DFT results

[r²SCAN+U] Ac2CoCuO6 (space group C2/m): m*_h,a = 0.30 m_0, b-axis hole mass m_h,b = 0.82 m_0, m_h* (⊥ ab plane) = 0.84 m_0
[HSE06] CuTiZr2 (space group P4/mmm), under biaxial strain of +3% in the (100) plane: mean atomic volume = 19.5 Å3/atom
[r²SCAN] Al3Co4Nb (space group I4/mmm), under biaxial strain of -2% in the (001) plane: mean atomic volume = 12.1 Å3/atom
[r²SCAN] Ca3Cu8Sn4 (space group P63mc): average Bader volume of Ca = 14.3 Å^3, average Bader volume of Cu = 15.4 Å^3, average Bader volume of Sn = 27.2 Å^3
[r²SCAN+rVV10] C2N2RuS2 (space group C2/m): net magnetization = 0.00 Bohr magnetons per atom
[r²SCAN + spin-orbit coupling] Cu2CdGeTeS3 (space group Cm) (remark: The undoped crystal's own electrons and holes change the coefficient by 10 μV/K or more up to 10¹⁸ per cm³ at 600 K and up to 10¹⁹ at 900 K, and the second set's often at heavier doping and lower temperature too. Those values, of which some even have their sign reversed, hang on the gap, and on giving electrons and holes the same relaxation time. r2SCAN usually makes a gap too narrow. HSE06 gives these bands a gap of 1.17 eV): electrical conductivity divided by relaxation time (undoped, third-best conducting axis, 300 K) = 8.7e-05 ×10¹⁸ per Ω m s, electrical conductivity divided by relaxation time (undoped, third-best conducting axis, 600 K) = 0.033 ×10¹⁸ per Ω m s, electrical conductivity divided by relaxation time (undoped, third-best conducting axis, 900 K) = 0.29 ×10¹⁸ per Ω m s
[PBEsol+DMFT] CoMnN2Zn6 (space group I4/mmm): largest long-lived d-shell local moment in the paramagnetic state = 2.574 μB, maximum instantaneous local moment of a d shell = 2.942 μB
[r²SCAN] CuRuTaO6 (space group P42nm): E above hull = 42 meV per atom, cohesive energy (E_coh) = 5.66 eV/atom, volumetric mass density = 7.49 g cm⁻³, formation energy with SOC = -1.745 eV/atom
[r²SCAN + spin-orbit coupling] NaBr·2H2O (space group P21/c), positive charge carriers (holes) (remark: The holes are so heavy that they may hop rather than move in bands, which the calculation assumes): Seebeck coefficient S at T = 900 K and doping concentration 1e+18 cm⁻³ = 840 μV/K, Seebeck coefficient S at T = 900 K and doping concentration 1e+19 cm⁻³ = 641 μV/K, Seebeck coefficient S at T = 900 K and doping concentration 1e+20 cm⁻³ = 443 μV/K, Seebeck coefficient S at T = 900 K and doping concentration 1e+21 cm⁻³ = 245 μV/K
[r²SCAN+U] F7Na3U (space group Cm): E above hull = 50 meV per atom, volumetric mass density = 4.37 g cm⁻³; vs measured: F7Na3U (tetragonal, I4/mmm): density = 4.49 g/cm³
[LAK] Ge2S2SeTe (space group Pm), under biaxial strain of +1.5% in the (100) plane: density of states within about 0.2 eV of the Fermi energy = 0.236 states/eV per atom
[r²SCAN+rVV10] amorphous Hf62Si38 oxynitride with 41% N (remark: a learned potential made the glass; this method failed its lab check; its conductivities tend to be low): Allen-Feldman thermal conductivity at 300 K = 0.703 W/m-K, thermal diffusivity D at T = 300 K = 0.305 mm²/s
[PET-OMat-S (machine-learned potential)] AlC2InV4 (space group P-6m2): mean atomic volume = 12.8 Å3/atom
[HSE06] CoF9Ga2 (space group C2/m): calculated E_g = 4.13 eV
[r²SCAN] Ca3MnO6Zn (space group R-3c): net magnetization = 0.00 Bohr magnetons per atom
[r²SCAN with HSE06 band edges] Li7NbO6 (space group R3), vanadium at the Li position, 9b (0.01, 0.39, 0.46) (remark: The perfect crystal gains by a distortion that a defect or a carrier set off in another calculation, so it is probably unstable at 0 K, and these numbers are for the undistorted form): zero-phonon line (ZPL) for electron capture at q = +3 = 2.92 eV, E_rel (e⁻ capture at q = +3) = 1.35 eV, mean phonon energy ħω for electron capture at q = +3 = 65 meV, luminescence band width at 300 K for capture of an electron by the defect with charge +3 = 0.76 eV